bilayer CdCl2
functional: r2SCAN+rVV10
remark: this method failed a lab check: normal stiffness
normal stiffness: 40.8 GPa/nm

bilayer PdTe2
functional: r2SCAN+rVV10
normal stiffness: 121 GPa/nm
shear stiffness: 48.1 GPa/nm
gap between the layers' outermost nuclei: 2.51 Å

bilayer BiSbTe3
functional: r2SCAN+rVV10
normal stiffness: 34.0 GPa/nm
shear stiffness: 17.2 GPa/nm
gap between the layers' outermost nuclei: 2.991 Å

bilayer ZrTe2
functional: r2SCAN+rVV10
normal stiffness: 57.5 GPa/nm
shear stiffness: 21.6 GPa/nm
gap between the layers' outermost nuclei: 3.21 Å

bilayer Nb2PdTe6
functional: r2SCAN+rVV10
normal stiffness: 55.0 GPa/nm
shear stiffness: 22.0 GPa/nm
gap between the layers' outermost nuclei: 2.60 Å

bilayer SbAsO3
functional: r2SCAN+rVV10
remark: this method failed a lab check: normal stiffness
normal stiffness: 73.6 GPa/nm

bilayer PdI2O6
functional: r2SCAN+rVV10
remark: this method failed a lab check: normal stiffness
normal stiffness: 147 GPa/nm

bilayer SnF4
functional: r2SCAN+rVV10
remark: this method failed a lab check: normal stiffness
normal stiffness: 150 GPa/nm